| compound | symmetry | theory | remark | result |
|---|---|---|---|---|
| Ga₂Ge₂O₇ | P2₁/c | r2SCAN+rVV10 | - | total magnetic moment 0.00 μB/formula unit |
| K3Li6BaMn2O8 | C2/c | r2SCAN+U | the magnetic order is undecided | total magnetic moment 0.00 μB per formula unit |
| AlB2-type CrB₂ | - | DFT-r2SCAN | other calculations of this phase find no net moment | total magnetic moment per formula unit 2.02 μB |
| AgMoO₂(AsO₄) | P2₁2₁2₁ | DFT-r2SCAN | - | magnetic moment 0.00 μB/formula unit |
| Mn₂SiO₄ | Fd3̄m | DFT-PBEsol | not the ground state | total magnetic moment 9.75 μB per formula unit |
| Cs₇Cu₇O₁₂(O₂)₂ | P1̄ | r2SCAN+U | - | magnetic moment per formula unit 0.00 μB |
| intermetallic Co₂Ni₂CuRu₂ | Pm | HSE12 | another spin order may be lower | net magnetic moment 9.08 μB per formula unit |
| Be₆CN₃ | R3̄ | DFT-r2SCAN | - | magnetic moment 0.00 μB/formula unit |
| Ca7Ga16SiSe16S16 | P2 | r2SCANh | - | total magnetization per formula unit 0.00 Bohr magnetons |
| manganese cobalt iridium antimonide MnCoIrSb | F4̄3m | DFT-r2SCAN | - | total spin moment 6.0 μB per formula unit |
| intermetallic HfRhCo₄ | F4̄3m | OFR2 | - | net moment per formula unit 6.49 μB |
| CaFe3Al9 | C2/m | DFT-r2SCAN | - | magnetic moment 5.10 μB/formula unit |
| MnAs2O6 | P-31m | DFT-r2SCAN | - | magnetic moment 0.00 μB/formula unit |
| Na₂SO₄ | I4̄2m | DFT-HSE06 | - | magnetic moment 0.00 μB/formula unit |
| VCo3 | P63/mmc | PBE+D3 | - | magnetic moment 0.00 μB/formula unit |
| K2PdP2 | Cmcm | DFT-r2SCAN | - | total spin moment 0.00 μB per formula unit |
| intermetallic Ni₃Pt₂Cu₃ | Pmmm | DFT-r2SCAN | - | total magnetic moment 2.61 μB/formula unit |
| Cs2PoCl6 | P-3m1 | r2SCAN+rVV10 | - | total spin moment per formula unit 0.00 μB |
| bismuth cobalt technetium oxide Bi₄Co₃TcO₁₂ | Pmm2 | DFT-r2SCAN | the magnetic order is undecided | magnetic moment per formula unit 4.0 μB |
| lithium molybdenum telluride Li₂MoTe₃ | Cmc2₁ | DFT-r2SCAN | - | magnetic moment per formula unit 0.00 μB |
| Ca7UGe8 | Cmm2 | DFT-r2SCAN | - | net magnetic moment 0.00 μB/formula unit |
| intermetallic SrTl₂ | P6₃/mmc | r2SCAN+rVV10 | - | net moment per formula unit 0.00 μB |
| calcium aluminum nitride CaAlN | P4/nmm | DFT-r2SCAN | - | total magnetic moment per formula unit 0.00 μB |
| SnGeO₄ | I4₁/a | DFT-r2SCAN | - | total magnetic moment 0.00 μB per formula unit |
| Ti2TaRu3 | P-3m1 | DFT-PBEsol | - | total magnetic moment 0.00 μB per formula unit |
| silver barium indium oxide AgBa₂InO₄ | P4/mmm | DFT-r2SCAN | - | total spin moment per formula unit 0.00 μB |
| Mg2BeAsCl3 | P-3m1 | DFT-r2SCAN | - | net magnetic moment 0.00 μB per formula unit |
| tungsten iron boride WFe₂₂B₆ | F4̄3m | DFT-PBE | - | magnetic moment 42.08 μB per formula unit |
| CaMnSO₂ | P4/mmm | revTPSS | - | magnetic moment 0.00 μB/formula unit |
| SrCoS₂O₈ | C2/m | LDA+U | another spin order may be lower | total magnetic moment 3.0 μB/formula unit |
| niobium rhodium arsenide Nb₃Rh₂As₂ | C2/m | r2SCAN+rVV10 | - | net moment 0.00 μB/formula unit |
| hafnium tin telluride HfSnTe₄ | Cmc2₁ | HSE06+D3 | - | net magnetic moment 0.00 μB/formula unit |